Calculated properties

With PBEsol on HSE06 bands + spin-orbit coupling, we obtain for TiSiC2 (Cm, No. 8) (remark: doubtful) an electron mobility at 300 K (mean over directions) of 266.5 cm²/(V s) and a hole mobility at 300 K (mean over directions) of 37.13 cm²/(V s).
Calculations on Y2ScInN4 (Pmm2, No. 25) with PBEsol on HSE06 bands + spin-orbit coupling yield an electron mobility at 300 K (mean over directions) of 232.6 cm²/(V s), an electron mobility at 300 K (along the stress) of 333.6 cm²/(V s) and an electron mobility at 300 K (across the stress, on average) of 182.0 cm²/(V s).